Calculated properties

r2SCAN predicts that MgHfB2O6 (R-3, No. 148) has a total moment μ_tot of 0.00 μB per formula unit.

r2SCAN predicts that Ir12CoCr3 (P4/mmm, No. 123) has a total moment μ_tot of 1.61 μB per formula unit.

HSE06 predicts that VMoWS4 (Cm) (remark: not the ground state) has a total moment μ_tot of 3.00 μB per formula unit.

r2SCAN predicts that Nb3Hf2Ge4 (Pnma, No. 62) has a total moment μ_tot of 0.00 μB per formula unit.

r2SCAN+U predicts that NiHg3O5 (C2/c, No. 15) has a total moment μ_tot of 0.00 μB per formula unit.

PBEsol gives Hf3N4 (P-1) a total moment μ_tot of 0.00 μB per formula unit.

LDA gives TaVMn4Ga2 (I4/mmm) (remark: doubtful; another spin order may be lower) a total moment μ_tot of 4.31 μB per formula unit.

r2SCAN predicts that MnLi3N2 (Cmcm, No. 63) has a total moment μ_tot of 0.00 μB per formula unit.

r2SCANh predicts that Ag40YSb7S32 (Cm, No. 8) has a total moment μ_tot of 0.00 μB per formula unit.

r2SCAN gives Zr5O2N5 (C2/m, No. 12) a total moment μ_tot of 0.00 μB per formula unit.

r2SCAN+rVV10 gives NaC4 (P-3m1, No. 164) a total moment μ_tot of 0.00 μB per formula unit.

r2SCAN gives Cr2As (P4/nmm, No. 129) a total moment μ_tot of 0.00 μB per formula unit.